YOF(0001)/Cu(111) interface | r2SCAN+rVV10 (remark: this method missed its lab check) | static εzz of the film (z along the normal) 11.3